Computed values

[LDA] SiW in P4/nmm: unit-cell volume (Z = 2) = 54.68 Å³, volume per atom = 13.67 Å³
[LDA] AgNCO in R3m: unit cell volume (hexagonal axes) = 158.9 Å³, number of formula units Z = 3
[r2SCAN+rVV10] CsNaBe2Cl6 in C2/c: conventional cell volume = 985.6 Å³, number of formula units Z = 4
[PBEsol] ordered In0.5Ga0.5As0.5Sb0.5 in R3m: volume of the conventional unit cell (hexagonal axes) = 342.7 Å³, number of atoms in the cell = 12
[PET-OMat-S (machine-learned potential)] tetragonal YC2: volume of the unit cell = 83.76 Å³, number of atoms in the cell = 6, volume per atom = 13.96 Å³
[r²SCAN] Pb3Hf2TiO9 in P3m1: conventional cell volume = 205.4 Å³, number of formula units Z = 1
[r²SCAN] Mn2Ag3 in I4/mmm (remark: not the ground state): cell volume = 167.5 Å³, number of atoms in the cell = 10
[HSE06] Bi2VSbO8 in I-4: cell volume (Z = 2) = 316.1 Å³
[r²SCAN] Sc2NiGe2 in P4/mbm: cell volume (10 atoms) = 168.3 Å³, volume per atom = 16.83 Å³
[PBEsol] hexagonal Na3Sb in P63/mmc: unit cell volume = 230.7 Å³, number of atoms in the cell = 8
[r2SCAN+rVV10] LaInC in P4/nmm: unit-cell volume = 143.7 Å³, number of formula units Z = 2
[HSE06] Sc2V3Fe in P6_3/mmc: conventional cell volume = 187.4 Å³, number of atoms in the cell = 12
[r2SCAN+D4] CuHFCl in R3m: volume of the conventional unit cell (hexagonal axes) = 202.8 Å³, number of atoms in the cell = 12
[r2SCAN+U] RaLaCoTiO6 in R-3: unit cell volume (hexagonal axes, 60 atoms) = 756.6 Å³, volume per atom = 12.61 Å³
[r²SCAN] Sc2Nb3Al2Si2 in Pnma: cell volume V (36 atoms) = 636.8 Å³
[SevenNet-0+D3(BJ) (machine-learned potential)] Sc2AlN3 in I4/mmm: unit cell volume = 124.0 Å³, number of atoms in the cell = 12